Computed values

| formula | symmetry | method | result |
|---|---|---|---|
| RbNaTeCl6 | P312 | r2SCAN+rVV10 | ab-plane hole mass 30 m0; hole eff. mass (c direction) 8.7 m0 |
| orthorhombic ThTlCl₅ | Immm | r2SCAN+rVV10 | hole eff. mass (c direction) 0.47 m0; hole effective mass along the a axis 1.0 m0 |
| monoclinic C₁₃H₁₉NO₄ | P2₁ | r2SCAN+rVV10 | hole mass along the b-axis 26 m0 |
| low-temperature clinopyroxene VLiSi₂O₆ | - | r2SCAN+U | hole eff. mass (c direction) 7.5 m0 |
| MoAt3 | P63/mcm | r2SCAN+rVV10 | ab-plane hole mass 3.4 m0; hole eff. mass (c direction) 1.1 m0 |
| trigonal Ca₂H₃I | P3̄m1 | r²SCAN | ab-plane hole mass 0.21 m0; hole eff. mass (c direction) 3.2 m0 |
| monoclinic C₁₀H₁₆BrN₃ | Cc | r2SCAN+rVV10 | m_h* (9° from c) 8.6 m0; hole mass along the b-axis 14 m0; hole effective mass at 9° from the normal to the bc plane 17 m0 |
| Li2CaCeS4 | P2/m | r²SCAN | hole effective mass at 14° from [101] 0.88 m0; hole mass along the b-axis 2.9 m0; hole effective mass at 11° from [101̄] 3.8 m0 |
| Na2Pb2MgO6 | C2/m | r²SCAN | hole mass along the b-axis 2.5 m0; hole effective mass at 7° from [101] 4.7 m0; hole effective mass at 5° from [101̄] 13 m0 |
| orthorhombic Pb₂O₃ | Pnma | r²SCAN | hole eff. mass (c direction) 1.4 m0; hole effective mass along the a axis 1.4 m0; hole mass along the b-axis 2.2 m0 |
| monoclinic Nb₂Te₆I | P2₁/c | r2SCAN+rVV10 | hole effective mass at 2° from [101] 0.72 m0; hole effective mass at 4° from [101̄] 3.5 m0; hole mass along the b-axis 4.8 m0 |
| Ra(OH)Br·2H2O | P4/nmm | r2SCAN+rVV10 | ab-plane hole mass 4.7 m0; hole eff. mass (c direction) 33 m0 |
| RbMnAsCl6 | P312 | r2SCAN+U+rVV10 | ab-plane hole mass 26 m0 |
| triclinic C₁₄H₁₉CrNO₂S₂ | P1̄ | r2SCAN+rVV10 | hole effective mass at 14° from [11̄0] 25 m0 |
| rhombohedral SnIn₂SrO₆ | R3 | r²SCAN | ab-plane hole mass 5.6 m0; hole eff. mass (c direction) 11 m0 |
| trigonal IrLiK₂H₆ | P3̄m1 | r²SCAN | ab-plane hole mass 50 m0; hole eff. mass (c direction) 27 m0 |
| orthorhombic ZnSeO₄ | Pnma | r²SCAN | hole effective mass along the a axis 2.4 m0; hole eff. mass (c direction) 2.9 m0; hole mass along the b-axis 3.5 m0 |
| Rb2NaNbS4 | P-1 | r2SCAN+rVV10 | hole effective mass at 19° from [111] 0.93 m0; hole effective mass at 19° from [111̄] 1.4 m0; hole effective mass along [11̄0] 14 m0 |
| monoclinic CeBaCl₆ | C2/m | r2SCAN+rVV10 | m_h* (9° from c) 1.9 m0; hole mass along the b-axis 2.1 m0; hole effective mass at 9° from the normal to the bc plane 3.5 m0 |
| tetragonal Tl₂NaPSe₄ | I4̄2m | r2SCAN+rVV10 | ab-plane hole mass 0.52 m0; hole eff. mass (c direction) 4.0 m0 |
| AgIO4 | I41/a | r²SCAN | ab-plane hole mass 2.7 m0; hole eff. mass (c direction) 10 m0 |
| tetragonal NpCrSr₂O₆ | I4/m | r2SCAN+U | ab-plane hole mass 32 m0; hole eff. mass (c direction) 15 m0 |
| orthorhombic MgLiNaCl₄ | Imma | r²SCAN | hole effective mass along the a axis 1.3 m0; hole eff. mass (c direction) 10 m0; hole mass along the b-axis 27 m0 |
| Na2TiSnCl8 | P2/m | r2SCAN+rVV10 | hole mass along the b-axis 0.21 m0; hole effective mass along [101] 0.42 m0 |
| C6H6O3 | P-1 | r2SCAN+rVV10 | hole effective mass m_h* at 20° from the b* axis 1.2 m0; m_h at 13° to [100] 3.9 m0 |
| tetragonal AlTlF₄ | I4/mcm | r²SCAN | ab-plane hole mass 1.1 m0; hole eff. mass (c direction) 12 m0 |
| monoclinic CeBr₄ | C2/m | r2SCAN+rVV10 | hole mass along the b-axis 2.6 m0; hole effective mass at 17° from the normal to the bc plane 3.4 m0; m_h* (17° from c) 5.6 m0 |
| Na4ZnAs2 | R-3m | r2SCAN+rVV10 | ab-plane hole mass 1.1 m0; hole eff. mass (c direction) 1.8 m0 |
| orthorhombic ZnSrOS | Pca2₁ | r²SCAN | hole effective mass along the a axis 1.0 m0; hole mass along the b-axis 1.8 m0; hole eff. mass (c direction) 2.0 m0 |
| monoclinic Sn₂NpGaBr₈ | P2/m | r2SCAN+rVV10 | hole effective mass along [101] 3.0 m0 |
| monoclinic InNbP₂O₁₂S | Cc | r²SCAN | hole eff. mass (c direction) 9.8 m0 |
| orthorhombic C₃H₈N₂O₆Zn | P2₁2₁2₁ | r2SCAN+rVV10 | hole effective mass along the a axis 4.0 m0; hole mass along the b-axis 4.0 m0; hole eff. mass (c direction) 7.7 m0 |